compound & symmetry & functional & result \\
\hline
Ca3MnGa3Ge2 & No. 189 & r²SCAN & ρλ along the worst axis 58.3 ×10⁻¹⁶ Ω m² \\
Sc2MnAl & No. 123 & r²SCAN & ρλ along the worst axis 22.2 ×10⁻¹⁶ Ω m²; transport spin polarisation 22 % \\
Ba3Sr3In2Ga & P-62m & r²SCAN & ρλ along the worst axis 109 ×10⁻¹⁶ Ω m²; transport spin polarisation -10 % \\
TaRh2Pt3 & No. 70 & r²SCAN & ρλ along the worst axis 16.1 ×10⁻¹⁶ Ω m² \\
Ti3Zn2Al & No. 123 & r²SCAN & ρλ along the worst axis 27.1 ×10⁻¹⁶ Ω m² \\
Y2PdGe & No. 38 & r²SCAN & ρλ along the worst axis 72.3 ×10⁻¹⁶ Ω m² \\
Ca4MgGa & C2/c & r²SCAN & ρλ along the worst axis 35.6 ×10⁻¹⁶ Ω m² \\
PtAuSn6 & C2/m & r²SCAN & ρλ along the worst axis 27.1 ×10⁻¹⁶ Ω m² \\
Ba3PdPt & C2/m & r²SCAN & ρλ along the worst axis 63.8 ×10⁻¹⁶ Ω m² \\
BaPd2As2 & No. 129 & r²SCAN & ρλ along the worst axis 126 ×10⁻¹⁶ Ω m² \\
ordered Zr0.5Ti0.5Rh & No. 63 & r²SCAN & ρλ along the worst axis 53.8 ×10⁻¹⁶ Ω m² \\
Y2Rh5InB2 & No. 127 & r²SCAN & ρλ along the worst axis 35.8 ×10⁻¹⁶ Ω m² \\
NiRhZn & P-3m1 & r²SCAN & ρλ along the worst axis 18.1 ×10⁻¹⁶ Ω m²; transport spin polarisation 72 % \\
YZrPt2 & No. 11 & r²SCAN & ρλ along the worst axis 17.6 ×10⁻¹⁶ Ω m² \\
NbCu2 & P6/mmm & r²SCAN & ρλ along the worst axis 31.8 ×10⁻¹⁶ Ω m² \\
Mg3Cu2Ga4 & No. 12 & r²SCAN & ρλ along the worst axis 16.7 ×10⁻¹⁶ Ω m² \\
V8Ga3 & No. 12 & r²SCAN & ρλ along the worst axis 55.6 ×10⁻¹⁶ Ω m² \\
CrAu8Zn2 & No. 12 & r²SCAN & ρλ along the worst axis 13.1 ×10⁻¹⁶ Ω m²; transport spin polarisation 13 % \\
MgCoSn3 & C2/m & r²SCAN & ρλ along the worst axis 37.3 ×10⁻¹⁶ Ω m² \\
LaCo2SbAs & No. 129 & r²SCAN & ρλ along the worst axis 64.1 ×10⁻¹⁶ Ω m²; transport spin polarisation 26 % \\
V7P4 & No. 12 & r²SCAN & ρλ along the worst axis 21.5 ×10⁻¹⁶ Ω m² \\
TiNbMo4 & No. 65 & r²SCAN & ρλ along the worst axis 12.9 ×10⁻¹⁶ Ω m² \\
Y2Pd2Ga3 & No. 12 & r²SCAN & ρλ along the worst axis 23.1 ×10⁻¹⁶ Ω m² \\
Mg2Pd8P & No. 123 & r²SCAN & ρλ along the worst axis 14.4 ×10⁻¹⁶ Ω m² \\
Sr2Pd2Si & No. 43 & r²SCAN & ρλ along the worst axis 236 ×10⁻¹⁶ Ω m² \\
Rb4Pu3HfS8 & No. 166 & r²SCAN+rVV10 & ρλ along the worst axis 323 ×10⁻¹⁶ Ω m²; transport spin polarisation 100 % \\
Ag3Ga7 & No. 12 & r²SCAN & ρλ along the worst axis 11.7 ×10⁻¹⁶ Ω m² \\
Zr2Ni2Cu & No. 127 & r²SCAN & ρλ along the worst axis 13.6 ×10⁻¹⁶ Ω m² \\
YPd2Cu3 & No. 191 & r²SCAN & ρλ along the worst axis 18.3 ×10⁻¹⁶ Ω m² \\
RhRuTe6 & No. 2 & r²SCAN+rVV10 & ρλ along the worst axis 39.7 ×10⁻¹⁶ Ω m² \\
CoPd4Zn5 & No. 123 & r²SCAN & ρλ along the worst axis 21.4 ×10⁻¹⁶ Ω m² \\
Sc5Ga3 & No. 12 & r²SCAN & ρλ along the worst axis 56.5 ×10⁻¹⁶ Ω m²; transport spin polarisation 7 % \\